Calculated properties

Q: What does PBEsol give for ordered Cd₀.₇₅Hg₀.₂₅TlCl [I4̄2m] (biaxial ε_∥ = +1.2%, (001) plane) (remark: doubtful)?
A: The density of states within about 0.4 eV of the Fermi energy is 0.092 states/eV per atom.

Task: estimate the HSE06 result for a neutral aluminum antisite on the nickel site (next to 3 Al, 4 Hf and 4 Ni) in Hf₂Ni₃CuAl₂ [P3m1] (supercell size: 32 atoms).
Answer: density of states within about 0.4 eV of the Fermi energy 0.352 states/eV per atom

Q: What does r2SCAN give for NbAu₆Ni [P4/mmm] (remark: doubtful: two programs disagree under PBEsol)?
A: The density of states within about 0.4 eV of the Fermi energy is 1.156 states/eV per atom and the largest local spin magnetic moment μ_spin is 0.000 μ_B.

Q: What does PBEsol give for Y₆Al₂O [Fm3̄m]?
A: The density of states within about 0.4 eV of the Fermi energy is 0.846 states/eV per atom, the isotropic shear modulus μ (Hill approximation) is 42.11 GPa, the Hill Young's modulus E_H is 104.6 GPa, the elastic stiffness constant C11 is 115.1 GPa, the elastic stiffness constant C12 is 44.07 GPa and the elastic stiffness constant C44 is 47.19 GPa.

Q: What does r²SCAN+SOC give for a neutral magnesium antisite on the aluminum site in MgY₂AlN [P4/mmm] (supercell size: 40 atoms)?
A: The density of states within about 0.4 eV of the Fermi energy is 0.242 states/eV per atom.

Task: estimate the HSE03 result for Al₃P₂As [C2/m] (ordered, space group C2/m).
Answer: density of states within about 0.4 eV of the Fermi energy 0.269 states/eV per atom

Task: estimate the PBEsol result for Rh₆PdCu [C2/m] (biaxial ε_∥ = +1.5%, (001) plane).
Answer: density of states within about 0.4 eV of the Fermi energy 1.382 states/eV per atom, strain energy 8.059 meV/atom and average in-plane stress (tensile positive) 6.203 GPa

Task: estimate the HSE06 result for a vanadium-for-niobium substitution in K₂NbSnO₆ [Fm3̄m] (site fraction 1/4).
Answer: density of states within about 0.4 eV of the Fermi energy 0.211 states/eV per atom, spin polarization P close to the Fermi level -92.71 %, M_tot per cell 4 μ_B and largest local spin magnetic moment μ_spin 0.369 μ_B